Q: What does r2SCAN with HSE06 band edges give for a substitutional Co impurity at the Al site in sillimanite (Al2SiO5) [Pnma, orthorhombic] (4a position (0, 0, 0), optimal growth conditions for forming this defect)?
A: The formation energy with Fermi level at valence band top (charge -1) is 4.21 eV and the formation energy with Fermi level at valence band top (charge -2) is 11.29 eV.

Task: estimate the HSE06 result for the (100) surface of Mg3IrCu [Cmcm] (6.7 Å film) (remark: doubtful: the cell's symmetry or starting geometry may have kept it from a lower structure).
Answer: density of states within about 0.2 eV of the Fermi level 0.399 states/eV per atom

Q: What does r2SCAN+rVV10 shifted to the HSE06 gap give for IrBiCl6 [C2, monoclinic]?
A: The onset of direct absorption at 1 per μm is 3.20 eV, the calculated onset above band gap is 0.26 eV, the onset of direct absorption at 10 per μm is 4.60 eV, the direct absorption at 589 nm is 0.00 per μm and the efficiency of an ideal solar cell 0.5 μm thick by direct absorption is 2.7 %.

Q: What does r2SCAN+rVV10 give for C8H14Cl4O5Sn2 [P-1, triclinic]?
A: The calculated least direct gap with spin-orbit coupling is 4.58 eV.

Q: What does PBEsol give for PtNa2F6 [Fm-3m, cubic] (remark: doubtful)?
A: The hole mass (harmonic mean over directions) is 3.349 m_e.

Task: estimate the r2SCAN result for Cu3Ag5 [P4mm].
Answer: permittivity at 633 nm (ε1) -14 and permittivity at 633 nm (ε2) 3.1

Q: What does r2SCAN give for ZnAu6Ag5 [Cmmm, orthorhombic]?
A: The states at the Fermi level per eV per atom of its element (Ag 4d) is 0.042, the states at the Fermi level per eV per atom of its element (Au 5d) is 0.089 and the states at the Fermi level per eV per atom of its element (Zn 3d) is 0.004.

Q: What does r2SCAN give for Bi2Pd8Sc [C2/m, monoclinic]?
A: The mean Bader charge (Sc) is 1.68 e, the mean Bader charge (Pd) is -0.34 e and the mean Bader charge (Bi) is 0.54 e.